HSE06 + SOC predicts that conduction electrons in AlMgS7Y3 (#173) has a maximum power factor divided by relaxation time at room temperature of 13 ×10¹⁰ W/(m K² s), a maximum power factor divided by relaxation time at 600 K of 19 ×10¹⁰ W/(m K² s) and a maximum power factor divided by relaxation time at 900 K of 20 ×10¹⁰ W/(m K² s).
r2SCAN + SOC gives conduction electrons in CuGeInSe4 (#82) a peak thermoelectric power factor per relaxation time at room temperature for a thermopower magnitude of 100 μV/K or more of 1.6 ×10¹⁰ W/(m K² s) and a peak thermoelectric power factor per relaxation time at 600 K for a thermopower magnitude of 100 μV/K or more of 7.3 ×10¹⁰ W/(m K² s).
r2SCAN + SOC predicts that p-type conduction in C3In2N6 (#167) has a maximum power factor divided by relaxation time at room temperature of 18 ×10¹⁰ W/(m K² s), a maximum power factor divided by relaxation time at 600 K of 29 ×10¹⁰ W/(m K² s) and a maximum power factor divided by relaxation time at 900 K of 33 ×10¹⁰ W/(m K² s).
r2SCAN + SOC gives holes in Al2WO6 (P-31m) a peak thermoelectric power factor per relaxation time at room temperature for a thermopower magnitude of 100 μV/K or more of 8.8 ×10¹⁰ W/(m K² s).
HSE06 + SOC gives conduction electrons in CdMgTe2 (#122) a maximum power factor divided by relaxation time at room temperature of 1.6 ×10¹⁰ W/(m K² s), a maximum power factor divided by relaxation time at 600 K of 4.3 ×10¹⁰ W/(m K² s) and a maximum power factor divided by relaxation time at 900 K of 7.6 ×10¹⁰ W/(m K² s).
r2SCAN + SOC predicts that electrons in AgPdRhO4 (Imma) (remark: The undoped crystal's own electrons and holes change the coefficient by 10 μV/K or more up to 10¹⁸ per cm³ at 300 K, up to 10¹⁹ at 600 K and up to 10²⁰ at 900 K, and the second set's often at heavier doping and lower temperature too. Those values hang on the gap, and on giving electrons and holes the same relaxation time. r2SCAN usually makes a gap too narrow. HSE06 gives these bands a gap of 1.21 eV) has a maximum power factor divided by relaxation time at room temperature of 13 ×10¹⁰ W/(m K² s), a maximum power factor divided by relaxation time at 600 K of 30 ×10¹⁰ W/(m K² s) and a maximum power factor divided by relaxation time at 900 K of 39 ×10¹⁰ W/(m K² s).
r2SCAN + SOC gives conduction electrons in C3Cu2S3 (#2) (remark: The undoped crystal's own electrons and holes change the coefficient by 10 μV/K or more up to 10²¹ per cm³ at 300 K, up to 10²¹ at 600 K and up to 10²¹ at 900 K, and the second set's often at heavier doping and lower temperature too. Those values hang on the overlap, and on giving electrons and holes the same relaxation time. r2SCAN can close a real gap. HSE06 gives these bands no gap) a maximum power factor divided by relaxation time at room temperature of 2.7 ×10¹⁰ W/(m K² s), a maximum power factor divided by relaxation time at 600 K of 7.7 ×10¹⁰ W/(m K² s) and a maximum power factor divided by relaxation time at 900 K of 11 ×10¹⁰ W/(m K² s).
r2SCAN + SOC gives conduction electrons in BeCd3Te4 (#121) a maximum power factor divided by relaxation time at room temperature of 1.4 ×10¹⁰ W/(m K² s), a maximum power factor divided by relaxation time at 600 K of 8.0 ×10¹⁰ W/(m K² s) and a maximum power factor divided by relaxation time at 900 K of 23 ×10¹⁰ W/(m K² s).
HSE06 + SOC predicts that p-type conduction in AgF4La (#123) (remark: The holes are so heavy that they may hop rather than move in bands, which the calculation assumes) has a maximum power factor divided by relaxation time at room temperature of 10 ×10¹⁰ W/(m K² s), a maximum power factor divided by relaxation time at 600 K of 10 ×10¹⁰ W/(m K² s) and a maximum power factor divided by relaxation time at 900 K of 9.1 ×10¹⁰ W/(m K² s).
r2SCAN + SOC predicts that conduction electrons in Cs2O3Pb (#63) has a maximum power factor divided by relaxation time at room temperature of 2.9 ×10¹⁰ W/(m K² s), a maximum power factor divided by relaxation time at 600 K of 7.7 ×10¹⁰ W/(m K² s) and a maximum power factor divided by relaxation time at 900 K of 13 ×10¹⁰ W/(m K² s).
r2SCAN + SOC gives conduction electrons in MgWO4 (magnesium tungstate) (#13) a maximum power factor divided by relaxation time at room temperature of 11 ×10¹⁰ W/(m K² s), a maximum power factor divided by relaxation time at 600 K of 24 ×10¹⁰ W/(m K² s) and a maximum power factor divided by relaxation time at 900 K of 30 ×10¹⁰ W/(m K² s).
r2SCAN + SOC predicts that p-type conduction in CuLa3Se7Si (#173) has a maximum power factor divided by relaxation time at room temperature of 5.6 ×10¹⁰ W/(m K² s), a maximum power factor divided by relaxation time at 600 K of 9.8 ×10¹⁰ W/(m K² s) and a maximum power factor divided by relaxation time at 900 K of 11 ×10¹⁰ W/(m K² s).
r2SCAN + SOC predicts that holes in Na3H5Se4O16 (P-1) (remark: The holes are so heavy that they may hop rather than move in bands, which the calculation assumes) has a maximum power factor divided by relaxation time at room temperature of 4.3 ×10¹⁰ W/(m K² s).
HSE06 + SOC predicts that p-type conduction in Be2SSe (#122) has a peak thermoelectric power factor per relaxation time at room temperature for a thermopower magnitude of 100 μV/K or more of 9.3 ×10¹⁰ W/(m K² s).
r2SCAN + SOC gives conduction electrons in ZrCl (zirconium monochloride) (#166) (remark: The undoped crystal's own electrons and holes change the coefficient by 10 μV/K or more up to 10²¹ per cm³ at 300 K, up to 10²¹ at 600 K and up to 10²¹ at 900 K, and the second set's often at heavier doping and lower temperature too. Those values hang on the overlap, and on giving electrons and holes the same relaxation time. r2SCAN can close a real gap. HSE06 gives these bands no gap) a maximum power factor divided by relaxation time at room temperature of 6.4 ×10¹⁰ W/(m K² s), a maximum power factor divided by relaxation time at 600 K of 18 ×10¹⁰ W/(m K² s) and a maximum power factor divided by relaxation time at 900 K of 26 ×10¹⁰ W/(m K² s).
r2SCAN + SOC predicts that electrons in BeP2 (C2/c) (remark: The undoped crystal's own electrons and holes change the coefficient by 10 μV/K or more up to 10¹⁸ per cm³ at 900 K, and the second set's often at heavier doping and lower temperature too. Those values hang on the gap, and on giving electrons and holes the same relaxation time. r2SCAN usually makes a gap too narrow. HSE06 gives these bands a gap of 1.53 eV) has a maximum power factor divided by relaxation time at room temperature of 14 ×10¹⁰ W/(m K² s), a maximum power factor divided by relaxation time at 600 K of 39 ×10¹⁰ W/(m K² s) and a maximum power factor divided by relaxation time at 900 K of 65 ×10¹⁰ W/(m K² s).
HSE06 + SOC predicts that p-type conduction in ZnGa2O4 (zinc gallate) (#74) has a maximum power factor divided by relaxation time at room temperature of 26 ×10¹⁰ W/(m K² s), a maximum power factor divided by relaxation time at 600 K of 36 ×10¹⁰ W/(m K² s) and a maximum power factor divided by relaxation time at 900 K of 45 ×10¹⁰ W/(m K² s).
HSE06 + SOC predicts that p-type conduction in AlTaO4 (aluminum tantalate) (#30) has a maximum power factor divided by relaxation time at room temperature of 10 ×10¹⁰ W/(m K² s), a maximum power factor divided by relaxation time at 600 K of 24 ×10¹⁰ W/(m K² s) and a maximum power factor divided by relaxation time at 900 K of 37 ×10¹⁰ W/(m K² s).
r2SCAN + SOC predicts that p-type conduction in Na3SbS4 (sodium thioantimonate) (#217) has a maximum power factor divided by relaxation time at room temperature of 13 ×10¹⁰ W/(m K² s), a maximum power factor divided by relaxation time at 600 K of 35 ×10¹⁰ W/(m K² s) and a maximum power factor divided by relaxation time at 900 K of 52 ×10¹⁰ W/(m K² s).
r2SCAN + SOC predicts that p-type conduction in BaPtS2 (#63) (remark: The undoped crystal's own electrons and holes change the coefficient by 10 μV/K or more up to 10¹⁹ per cm³ at 300 K, up to 10²⁰ at 600 K and up to 10²⁰ at 900 K, and the second set's often at heavier doping and lower temperature too. Those values, of which some even have their sign reversed, hang on the gap, and on giving electrons and holes the same relaxation time. r2SCAN usually makes a gap too narrow. HSE06 gives these bands a gap of 0.92 eV) has a maximum power factor divided by relaxation time at room temperature of 23 ×10¹⁰ W/(m K² s), a maximum power factor divided by relaxation time at 600 K of 40 ×10¹⁰ W/(m K² s) and a maximum power factor divided by relaxation time at 900 K of 43 ×10¹⁰ W/(m K² s).
r2SCAN + SOC gives holes in rock-salt YAs (Fm-3m) (remark: The undoped crystal's own electrons and holes change the coefficient by 10 μV/K or more up to 10²⁰ per cm³ at 300 K, up to 10²⁰ at 600 K and up to 10²¹ at 900 K, and the second set's often at heavier doping and lower temperature too. Those values, of which some even have their sign reversed, hang on the overlap, and on giving electrons and holes the same relaxation time. r2SCAN can close a real gap. HSE06 gives these bands no gap) a maximum power factor divided by relaxation time at room temperature of 2.4 ×10¹⁰ W/(m K² s), a maximum power factor divided by relaxation time at 600 K of 7.5 ×10¹⁰ W/(m K² s) and a maximum power factor divided by relaxation time at 900 K of 13 ×10¹⁰ W/(m K² s).
HSE06 + SOC gives holes in wurtzite BAs (P63mc) a maximum power factor divided by relaxation time at room temperature of 3.8 ×10¹⁰ W/(m K² s), a maximum power factor divided by relaxation time at 600 K of 13 ×10¹⁰ W/(m K² s) and a maximum power factor divided by relaxation time at 900 K of 26 ×10¹⁰ W/(m K² s).
HSE06 + SOC gives electrons in InS (I4/mmm) a maximum power factor divided by relaxation time at room temperature of 9.7 ×10¹⁰ W/(m K² s), a maximum power factor divided by relaxation time at 600 K of 30 ×10¹⁰ W/(m K² s) and a maximum power factor divided by relaxation time at 900 K of 53 ×10¹⁰ W/(m K² s).
r2SCAN + SOC gives conduction electrons in HfLa2O6Sr (#146) a maximum power factor divided by relaxation time at room temperature of 3.2 ×10¹⁰ W/(m K² s), a maximum power factor divided by relaxation time at 600 K of 8.5 ×10¹⁰ W/(m K² s) and a maximum power factor divided by relaxation time at 900 K of 14 ×10¹⁰ W/(m K² s).
HSE06 + SOC gives conduction electrons in Al2Ba3P4 (#15) a maximum power factor divided by relaxation time at room temperature of 8.8 ×10¹⁰ W/(m K² s), a maximum power factor divided by relaxation time at 600 K of 24 ×10¹⁰ W/(m K² s) and a maximum power factor divided by relaxation time at 900 K of 34 ×10¹⁰ W/(m K² s).
HSE06 + SOC gives p-type conduction in AsCdSbSn (#24) a maximum power factor divided by relaxation time at room temperature of 4.1 ×10¹⁰ W/(m K² s), a maximum power factor divided by relaxation time at 600 K of 15 ×10¹⁰ W/(m K² s) and a maximum power factor divided by relaxation time at 900 K of 31 ×10¹⁰ W/(m K² s).
HSE06 + SOC gives conduction electrons in Mg2SeTe (#156) a maximum power factor divided by relaxation time at room temperature of 1.9 ×10¹⁰ W/(m K² s), a maximum power factor divided by relaxation time at 600 K of 5.2 ×10¹⁰ W/(m K² s) and a maximum power factor divided by relaxation time at 900 K of 9.3 ×10¹⁰ W/(m K² s).
HSE06 + SOC predicts that holes in Bi2TiO5 (Pnma) has a maximum power factor divided by relaxation time at room temperature of 12 ×10¹⁰ W/(m K² s), a maximum power factor divided by relaxation time at 600 K of 28 ×10¹⁰ W/(m K² s) and a maximum power factor divided by relaxation time at 900 K of 40 ×10¹⁰ W/(m K² s).
r2SCAN + SOC gives conduction electrons in AlGa7Sb8 (#216) (remark: The undoped crystal's own electrons and holes change the coefficient by 10 μV/K or more up to 10¹⁸ per cm³ at 600 K and up to 10¹⁹ at 900 K, and the second set's often at heavier doping and lower temperature too. Those values hang on the gap, and on giving electrons and holes the same relaxation time. r2SCAN usually makes a gap too narrow. HSE06 gives these bands a gap of 0.76 eV) a maximum power factor divided by relaxation time at room temperature of 8.5 ×10¹⁰ W/(m K² s), a maximum power factor divided by relaxation time at 600 K of 29 ×10¹⁰ W/(m K² s) and a maximum power factor divided by relaxation time at 900 K of 64 ×10¹⁰ W/(m K² s).
HSE06 + SOC predicts that conduction electrons in B6Ba2CaO12 (#148) has a maximum power factor divided by relaxation time at room temperature of 3.2 ×10¹⁰ W/(m K² s), a maximum power factor divided by relaxation time at 600 K of 8.7 ×10¹⁰ W/(m K² s) and a maximum power factor divided by relaxation time at 900 K of 15 ×10¹⁰ W/(m K² s).
HSE06 + SOC gives electrons in Ca3SbAs (Pmmn) a maximum power factor divided by relaxation time at room temperature of 13 ×10¹⁰ W/(m K² s), a maximum power factor divided by relaxation time at 600 K of 34 ×10¹⁰ W/(m K² s) and a maximum power factor divided by relaxation time at 900 K of 52 ×10¹⁰ W/(m K² s).
HSE06 + SOC predicts that conduction electrons in La2ZnTiO6 (lanthanum zinc titanate) (#14) has a maximum power factor divided by relaxation time at room temperature of 9.9 ×10¹⁰ W/(m K² s), a maximum power factor divided by relaxation time at 600 K of 14 ×10¹⁰ W/(m K² s) and a maximum power factor divided by relaxation time at 900 K of 14 ×10¹⁰ W/(m K² s).